Computed values

| Formula | Symmetry | System | Theory | Remark | Result |
|---|---|---|---|---|---|
| monoclinic Cs2Ac2ZrSe6 | C2/m | Ac vacancy (V_Ac) | r2SCAN+rVV10 with HSE06 band edges | further charges may be stable | zero phonon line (hole capture at charge 0) 1.36 eV; relaxation energy (hole capture at charge 0) 1.25 eV |
| calcium ferrite-type magnesium aluminate | Pnma | Al vacancy (V_Al), 4c site (0.06, 0.25, 0.38) | r2SCAN with HSE06 band edges | further charges may be stable | zero phonon line (electron capture at charge -2) 4.19 eV; relaxation energy (electron capture at charge -2) 1.49 eV; mean phonon energy (electron capture at charge -2) 78 meV; lower bound on the Huang Rhys factor (electron capture at charge -2) 19.1; classical barrier to nonradiative capture (electron capture at charge -2) 1.22 eV; emission peak if radiative (electron capture at charge -2) 2.70 eV |
| FeSe2 | Pa-3 | S on Se's site | r2SCAN with HSE06 band edges | - | zero phonon line (hole capture at charge 0) 1.21 eV; relaxation energy (hole capture at charge 0) 0.10 eV; mean phonon energy (hole capture at charge 0) 26 meV; lower bound on the Huang Rhys factor (hole capture at charge 0) 3.9; classical barrier to nonradiative capture (hole capture at charge 0) 3.01 eV; emission peak if radiative (hole capture at charge 0) 1.11 eV |
| orthorhombic Mg3WN4 | Pmn21 | antisite Mg on the W sublattice (Mg_W) | r2SCAN with HSE06 band edges | - | zero phonon line (hole capture at charge -2) 2.46 eV; relaxation energy (hole capture at charge -2) 0.52 eV; mean phonon energy (hole capture at charge -2) 51 meV; lower bound on the Huang Rhys factor (hole capture at charge -2) 10.2; classical barrier to nonradiative capture (hole capture at charge -2) 1.81 eV; emission peak if radiative (hole capture at charge -2) 1.94 eV |
| gamma-calcium orthogermanate | - | O interstitial (O_i) | r2SCAN with HSE06 band edges | - | zero phonon line (hole capture at charge -1) 2.91 eV; relaxation energy (hole capture at charge -1) 2.48 eV |
| tetragonal ordered Cd0.2Zn0.8Se | I-4m2 | Fe dopant on a Zn site (Fe_Zn), 4e site (0, 0, 0.39) | r2SCAN with HSE06 band edges | - | zero phonon line (electron capture at charge +1) 1.36 eV; relaxation energy (electron capture at charge +1) 0.22 eV; mean phonon energy (electron capture at charge +1) 23 meV; lower bound on the Huang Rhys factor (electron capture at charge +1) 9.9; classical barrier to nonradiative capture (electron capture at charge +1) 1.42 eV; emission peak if radiative (electron capture at charge +1) 1.13 eV |
| triclinic SrSi7P10 | P1 | Li dopant on a Sr site (Li_Sr) | r2SCAN with HSE06 band edges | - | zero phonon line (electron capture at charge 0) 0.88 eV; relaxation energy (electron capture at charge 0) 0.33 eV; mean phonon energy (electron capture at charge 0) 36 meV; classical barrier to nonradiative capture (electron capture at charge 0) 0.22 eV; emission peak if radiative (electron capture at charge 0) 0.54 eV; emission width at 300 K (electron capture at charge 0) 0.33 eV |
| cubic rubidium hexachloroplatinate | Fm-3m | Ni dopant on a Pt site (Ni_Pt) | r2SCAN+rVV10 with HSE06 band edges | further charges may be stable | zero phonon line (hole capture at charge -1) 2.18 eV; relaxation energy (hole capture at charge -1) 0.67 eV; mean phonon energy (hole capture at charge -1) 21 meV; lower bound on the Huang Rhys factor (hole capture at charge -1) 32.2; classical barrier to nonradiative capture (hole capture at charge -1) 0.84 eV; emission peak if radiative (hole capture at charge -1) 1.51 eV |
| geikielite (magnesium titanate) | - | antisite Ti on the Mg sublattice (Ti_Mg) | r2SCAN with HSE06 band edges | further charges may be stable | zero phonon line (hole capture at charge +1) 3.93 eV; relaxation energy (hole capture at charge +1) 0.70 eV; mean phonon energy (hole capture at charge +1) 83 meV; lower bound on the Huang Rhys factor (hole capture at charge +1) 8.4; emission peak if radiative (hole capture at charge +1) 3.23 eV |
| Ba2ZnMoO6 | Fm-3m | interstitial H | r2SCAN with HSE06 band edges | further charges may be stable | zero phonon line (hole capture at charge 0) 2.97 eV; relaxation energy (hole capture at charge 0) 0.82 eV; mean phonon energy (hole capture at charge 0) 73 meV; lower bound on the Huang Rhys factor (hole capture at charge 0) 11.1; classical barrier to nonradiative capture (hole capture at charge 0) 1.42 eV; emission peak if radiative (hole capture at charge 0) 2.15 eV |
| tetragonal Rb5LiO2Te | P4/mmm | antisite Te on the O sublattice (Te_O) | r2SCAN+rVV10 with HSE06 band edges | - | zero phonon line (electron capture at charge +1) 1.35 eV; relaxation energy (electron capture at charge +1) 0.65 eV; mean phonon energy (electron capture at charge +1) 25 meV; emission width at 300 K (electron capture at charge +1) 0.45 eV |
| beta-germanium nitride | - | Al dopant on a Ge site (Al_Ge) | r2SCAN with HSE06 band edges | further charges may be stable | zero phonon line (electron capture at charge 0) 2.75 eV; relaxation energy (electron capture at charge 0) 0.73 eV; mean phonon energy (electron capture at charge 0) 62 meV; lower bound on the Huang Rhys factor (electron capture at charge 0) 11.7; classical barrier to nonradiative capture (electron capture at charge 0) 1.39 eV; emission peak if radiative (electron capture at charge 0) 2.02 eV |